DFT results

Sc3Cu2Ru [P-3m1] was studied in PBE, where its volume of the unit cell (Z = 1) equals 102.3 Å³.

Within r2SCAN, Y3C2Sb [P6_3/mmc] is found to have a volume of the unit cell of 244.8 Å³ and a number of atoms in the cell of 12.

CoSi [P6_3/mmc] was studied in SevenNet-0 (machine-learned potential), where its volume of the unit cell (4 atoms) equals 57.33 Å³ and its volume per atom equals 14.33 Å³.

W3MnCo4B4 [Pm] was studied in r2SCAN, where its volume of the unit cell (Z = 1) equals 118.6 Å³ and its volume per atom equals 9.880 Å³.

Cs3As [P6_3cm] was studied in BLYP, where its volume of the unit cell (24 atoms) equals 1349 Å³ and its volume per atom equals 56.20 Å³.

Within r2SCAN, Hf26O49Se3 [P1] is found to have a volume of the unit cell of 946.1 Å³ and a number of formula units Z of 1.

W2Ti2Se7Te [P3m1] was studied in rev-vdW-DF2, where its volume of the unit cell equals 261.3 Å³, its number of atoms in the cell equals 12 and its volume per atom equals 21.78 Å³.

Hg2ZnSeTe2 [Imm2] was studied in HSE06, where its volume of the unit cell equals 372.1 Å³ and its number of formula units Z equals 2.

Within PBEsol, ZrNbAl [P6_3/mmc] is found to have a volume of the unit cell of 109.7 Å³, a number of formula units Z of 2 and a volume per atom of 18.29 Å³.

Within PBEsol, β-Ge3N4 [P6_3/m] is found to have a volume of the unit cell of 173.4 Å³ and a number of atoms in the cell of 14.

InTe [R3m] was studied in PBE+D3, where its volume of the unit cell (hexagonal axes, Z = 6) equals 443.2 Å³.

Within CHGNet 0.3.0 (machine-learned potential), Hf4Fe4Cu2Rh2AlIn3 [Fmm2] is found to have a volume of the unit cell (64 atoms) of 1008 Å³ and a volume per atom of 15.76 Å³.

TiZn5 [Cmmm] was studied in r2SCAN, where its volume of the unit cell (12 atoms) equals 173.3 Å³ and its volume per atom equals 14.44 Å³.

Ca4NiPd3Zn2 [C2] was studied in r2SCAN+rVV10, where its volume of the unit cell equals 407.1 Å³ and its number of atoms in the cell equals 20.

Within rev-vdW-DF2, Sb2Se3 [C2/m] is found to have a volume of the unit cell of 271.3 Å³ and a number of formula units Z of 2.

Nb2CoCu [Pm] was studied in PET-OMat-S (machine-learned potential), where its volume of the unit cell (Z = 1) equals 58.67 Å³ and its volume per atom equals 14.67 Å³.